1. Be2Ge2As3P (C2), absolute temperature 300 K: r²SCAN κL ∥ a (within one 100 nm grain) 12 W/mK, b-axis κph within one 100 nm crystallite 13 W/mK, phonon thermal conductivity in the c direction inside one 100 nm grain 13 W/mK
2. CrAsTe (Pca21), absolute temperature 300 K: r²SCAN κL ∥ a (within one 100 nm grain) 6.5 W/mK, b-axis κph within one 100 nm crystallite 6.0 W/mK, phonon thermal conductivity in the c direction inside one 100 nm grain 6.8 W/mK
3. Li3NbO4 (P2/c), at 300 K: r²SCAN κL ∥ a (within one 100 nm grain) 2.7 W/mK, b-axis κph within one 100 nm crystallite 2.4 W/mK, phonon thermal conductivity in the c direction inside one 100 nm grain 3.4 W/mK
4. ZnCo3O7 (R-3), absolute temperature 600 K: r2SCAN+U κL ∥ a (within one 100 nm grain) 8.9 W/mK, b-axis κph within one 100 nm crystallite 8.9 W/mK, phonon thermal conductivity in the c direction inside one 100 nm grain 2.0 W/mK
5. Cu3Cr8SnS16 (R3m), absolute temperature 300 K: r²SCAN (remark: metallic, and in good metals electrons carry most of the heat; the lattice part leaves out scattering by electrons, so may be too high) κL ∥ a (within one 100 nm grain) 5.1 W/mK, b-axis κph within one 100 nm crystallite 5.1 W/mK, phonon thermal conductivity in the c direction inside one 100 nm grain 4.8 W/mK
6. alpha-Y2Si2O7 (P-1), absolute temperature 300 K: r²SCAN κL ∥ a (within one 100 nm grain) 2.0 W/mK, b-axis κph within one 100 nm crystallite 2.0 W/mK, phonon thermal conductivity in the c direction inside one 100 nm grain 1.6 W/mK
7. MnCr2O8 (P-3), absolute temperature 300 K: r2SCAN+U+rVV10 κL ∥ a (within one 100 nm grain) 5.1 W/mK, b-axis κph within one 100 nm crystallite 5.1 W/mK, phonon thermal conductivity in the c direction inside one 100 nm grain 1.2 W/mK
8. LaYO3 (P21/m), absolute temperature 600 K: r²SCAN κL ∥ a (within one 100 nm grain) 1.7 W/mK, b-axis κph within one 100 nm crystallite 2.8 W/mK, phonon thermal conductivity in the c direction inside one 100 nm grain 2.0 W/mK
9. CdCl2-type MgCl2, absolute temperature 300 K: r2SCAN+rVV10 κL ∥ a (within one 100 nm grain) 8.1 W/mK, b-axis κph within one 100 nm crystallite 8.1 W/mK, phonon thermal conductivity in the c direction inside one 100 nm grain 0.89 W/mK
10. Ba4BiSbO (I4mm), absolute temperature 300 K: r2SCAN+rVV10 κL ∥ a (within one 100 nm grain) 1.2 W/mK, b-axis κph within one 100 nm crystallite 1.2 W/mK, phonon thermal conductivity in the c direction inside one 100 nm grain 0.66 W/mK
11. Sc2(TeO3)3 (P63/m), absolute temperature 600 K: r²SCAN κL ∥ a (within one 100 nm grain) 0.72 W/mK, b-axis κph within one 100 nm crystallite 0.72 W/mK, phonon thermal conductivity in the c direction inside one 100 nm grain 1.7 W/mK
12. alpha-FeP4, absolute temperature 300 K: r²SCAN κL ∥ a (within one 100 nm grain) 18 W/mK, b-axis κph within one 100 nm crystallite 14 W/mK, phonon thermal conductivity in the c direction inside one 100 nm grain 19 W/mK
13. AcCl3 (P63/m), at 300 K: r2SCAN+rVV10 κL ∥ a (within one 100 nm grain) 1.4 W/mK, b-axis κph within one 100 nm crystallite 1.4 W/mK, phonon thermal conductivity in the c direction inside one 100 nm grain 2.8 W/mK
14. Sr2Sn (Pnma), absolute temperature 300 K: r²SCAN κL ∥ a (within one 100 nm grain) 0.86 W/mK, b-axis κph within one 100 nm crystallite 0.88 W/mK, phonon thermal conductivity in the c direction inside one 100 nm grain 0.85 W/mK
15. BaAs2O6 (P63/mcm), absolute temperature 300 K: r²SCAN κL ∥ a (within one 100 nm grain) 11 W/mK, b-axis κph within one 100 nm crystallite 11 W/mK, phonon thermal conductivity in the c direction inside one 100 nm grain 3.9 W/mK
16. Ca3Hf2ZrN6 (C2/m), absolute temperature 300 K: r²SCAN κL ∥ a (within one 100 nm grain) 7.4 W/mK, b-axis κph within one 100 nm crystallite 7.1 W/mK, phonon thermal conductivity in the c direction inside one 100 nm grain 4.0 W/mK
17. Zr3O3N2 (Cm), at 600 K: r²SCAN κL ∥ a (within one 100 nm grain) 3.2 W/mK, b-axis κph within one 100 nm crystallite 4.4 W/mK, phonon thermal conductivity in the c direction inside one 100 nm grain 4.0 W/mK
18. LaYO2Se (P21/m), absolute temperature 300 K: r²SCAN κL ∥ a (within one 100 nm grain) 2.3 W/mK, b-axis κph within one 100 nm crystallite 6.5 W/mK, phonon thermal conductivity in the c direction inside one 100 nm grain 3.5 W/mK
19. Ho2S3 (Pnma), absolute temperature 600 K: r²SCAN κL ∥ a (within one 100 nm grain) 1.3 W/mK, b-axis κph within one 100 nm crystallite 1.8 W/mK, phonon thermal conductivity in the c direction inside one 100 nm grain 1.2 W/mK
20. LiRuF6 (R-3), at 300 K: r²SCAN κL ∥ a (within one 100 nm grain) 1.5 W/mK, b-axis κph within one 100 nm crystallite 1.5 W/mK, phonon thermal conductivity in the c direction inside one 100 nm grain 1.6 W/mK
21. Ho3GaS6 (Cmc21), absolute temperature 600 K: r²SCAN κL ∥ a (within one 100 nm grain) 1.3 W/mK, b-axis κph within one 100 nm crystallite 1.1 W/mK, phonon thermal conductivity in the c direction inside one 100 nm grain 1.4 W/mK
22. Ge2V2O7 (C2/c), absolute temperature 300 K: r2SCAN+U κL ∥ a (within one 100 nm grain) 3.4 W/mK, b-axis κph within one 100 nm crystallite 3.7 W/mK, phonon thermal conductivity in the c direction inside one 100 nm grain 3.8 W/mK
23. SmRhO3 (Pnma), absolute temperature 300 K: r²SCAN κL ∥ a (within one 100 nm grain) 5.8 W/mK, b-axis κph within one 100 nm crystallite 5.0 W/mK, phonon thermal conductivity in the c direction inside one 100 nm grain 4.7 W/mK
24. TlBiSe2 (R-3m), absolute temperature 300 K: r2SCAN+rVV10 κL ∥ a (within one 100 nm grain) 1.0 W/mK, b-axis κph within one 100 nm crystallite 1.0 W/mK, phonon thermal conductivity in the c direction inside one 100 nm grain 0.73 W/mK